Simulation summary

Ag2CdSnSeS3 (Pm) by PET-OMAD-S (machine-learned potential) => transverse elastic wave velocity in the polycrystal 1.411 km/s, elastic Debye temperature θ_D 163.3 K
MgFeCrO₄ (P4₁22) by r2SCAN+U => hull distance 0.0 meV/atom, crystallographic density D_x 4.51 g/cm^3
Pd₇In₂Ga₂ (P1̄) by r²SCAN => average volume per atom 16.1 Å^3/atom
NbBS (P-3m1) by r2SCAN+rVV10 => interband imaginary permittivity ε″ at 3 eV 12, interband imaginary permittivity ε″ at 5 eV 13
Cs₂Rb₂K₃NaS₄ (Fmm2) by TASK (remark: doubtful) => reciprocal of the direction-averaged inverse hole effective mass 2.544 mₑ
orthorhombic AgCd₂GaS₄(100)/cubic ScPdSb(110) junction by r2SCAN+rVV10 => ideal work of separation (W_sep) 1.30 J/m², minimum interfacial distance 2.48 Å, interfacial dipole shift 0.753 eV
Ra₃Fe₂O₆ (I4/mmm) by r2SCAN+U => m_h* (ab plane) 1.1 mₑ
Fe₈O₉ (P1̄) by r2SCAN+U => energy separation to the next valence band of the same spin 0.00 eV
tetragonal Ir₃Si(101)/rhombohedral Fe₂O₃(101̄1) junction by r2SCAN+rVV10 => minimum interfacial distance 1.72 Å, interfacial dipole shift -0.0912 eV
La₃ZnSi₃ (Imm2), (001) slab by r²SCAN => r2SCAN energy change on adsorption of CH₄ without dissociation -0.11 eV
Ra₂CeUO₆ (Fm3̄m) by r2SCAN+U => n(Ce 5d) per atom summed over filled states 1.2, occupied Ce 5d band center relative to the valence band maximum -5.26 eV, n(Ce 4f) per atom summed over filled states 1.3, occupied Ce 4f band center relative to the valence band maximum -0.51 eV, n(U 6d) per atom summed over filled states 1.6, occupied U 6d band center relative to the valence band maximum -5.66 eV
ZrCl₂ (P6₃/mmc) by HSE06+D3 => calculated bandgap 1.32 eV